Simulation summary

Cs₂Hf(BO₃)₂ [R-3m, No. 166]; HSE06; calculated least direct gap 5.71 eV; calculated band gap with spin-orbit coupling 5.71 eV; calculated least direct gap with spin-orbit coupling 5.71 eV
CuAl₂AsS₂ [I-4m2, No. 119], on the lattice of CuGa2AsS2; r2SCAN; lowest optical phonon at the zone centre (negative if imaginary) 80.41 cm⁻¹